According to MACE-MPA-0 (machine-learned potential), NaLiBa2Pd2H6 (P-3m1) has a cell volume of 186.1 Å³ and a number of formula units Z of 1.
At the r2SCAN level, ZnS (P3m1) shows a cell volume (Z = 16) of 625.3 Å³.
At the PBE level, Al3GaSb4 (P-43m) shows a cell volume (8 atoms) of 241.6 Å³ and a volume per atom of 30.20 Å³.
At the PBE level, InGaN2 (P3m1) shows a cell volume of 55.35 Å³, a number of formula units Z of 1 and a volume per atom of 13.84 Å³.
According to PET-OMat-S (machine-learned potential), Cr2SbBi (P-6m2) has a cell volume of 87.03 Å³ and a number of atoms in the cell of 4.
According to rVV10, NbTiS4 (P-6m2) has a cell volume (Z = 1) of 119.3 Å³ and a volume per atom of 19.88 Å³.
According to r2SCANh, ZnMo3Te2Se2 (P-1) has a cell volume (16 atoms) of 355.0 Å³.
At the MACE-MPA-0 (machine-learned potential) level, Mn3Ga2Al (P2/m) (remark: doubtful: it relaxed to a cell whose proportions differ from the given one's by over 8%) shows a cell volume of 81.63 Å³ and a number of atoms in the cell of 6.
According to r2SCAN, Sc4Zn3Ga (R-3m) has a cell volume (hexagonal axes, Z = 3) of 443.7 Å³ and a volume per atom of 18.49 Å³.
According to LDA, tetrataenite (NiFe) has a cell volume of 20.64 Å³ and a number of atoms in the cell of 2.
According to SevenNet-0 (machine-learned potential), MnZn7 (R-3m) has a cell volume (hexagonal axes) of 345.2 Å³ and a number of atoms in the cell of 24.
At the r2SCAN+rVV10 level, SrPdCl6 (F-43m) shows a cell volume (Z = 4) of 821.1 Å³.
According to r2SCAN, NaLaZr2O6 (Pmn21) has a cell volume (20 atoms) of 269.0 Å³.
At the rev-vdW-DF2 level, Sb2Ga2STe4Se (Cm) shows a cell volume (20 atoms) of 560.0 Å³.
According to PBE, PbPtF6 (R-3m) has a cell volume (hexagonal axes, Z = 3) of 345.6 Å³.
At the r2SCAN+U level, NiF3 (nickel trifluoride) (R-3) shows a cell volume (hexagonal axes, 24 atoms) of 257.3 Å³ and a volume per atom of 10.72 Å³.
According to PET-MAD-S 1.6 (machine-learned potential), BiVO4 (bismuth vanadate) (Cmmm) has a cell volume of 153.3 Å³ and a number of formula units Z of 2.
At the MACE-MPA-0 (machine-learned potential) level, GeZr3O8 (P-4m2) shows a cell volume of 137.9 Å³ and a number of atoms in the cell of 12.
At the OFR2 level, Mg2ZrRh4Ge (P4/mmm) shows a cell volume (8 atoms) of 118.4 Å³.
According to PET-MAD-S 1.6 (machine-learned potential), W5GeSi4 (P4/mmm) has a cell volume of 141.9 Å³ and a number of formula units Z of 1.
According to revPBE, RbCuZrSe3 (Cmcm) has a cell volume (24 atoms) of 654.7 Å³.
According to r2SCAN, hexagonal Pd2Ge (P-62m) has a cell volume of 135.7 Å³ and a number of formula units Z of 3.
According to r2SCAN+D3(BJ)+SOC, Hf5NbC3 (P31m) has a cell volume of 141.7 Å³ and a number of atoms in the cell of 9.
At the r2SCAN level, Cd3HgSe4 (Pm-3m) shows a cell volume of 185.1 Å³, a number of formula units Z of 1 and a volume per atom of 23.14 Å³.
According to vdW-DF2, K3Sb (P63/mmc) has a cell volume of 353.8 Å³ and a number of formula units Z of 2.
According to r2SCAN, AgHg3SbO6 (R-3c) has a cell volume (hexagonal axes, Z = 6) of 1018 Å³.
According to r2SCAN, Hf2GeP (P63/mmc) has a cell volume (Z = 2) of 152.4 Å³.
According to PBEsol, La6Sn2ON (Fm-3m) has a cell volume of 1008 Å³ and a number of formula units Z of 4.
According to r2SCAN, PbZnSeTe (Cc) (remark: doubtful: this method may have relaxed the cell to another structure than the given one) has a cell volume of 483.3 Å³ and a number of formula units Z of 4.
According to r2SCAN, SnSi2 (I4/mmm) has a cell volume (Z = 2) of 117.3 Å³.
At the HSE06 level, Fr2KLaI6 (Fm-3m) shows a cell volume of 2222 Å³, a number of formula units Z of 4 and a volume per atom of 55.55 Å³.
According to PBEsol, TiRu2RhAl2 (P4mm) has a cell volume of 81.21 Å³, a number of atoms in the cell of 6 and a volume per atom of 13.53 Å³.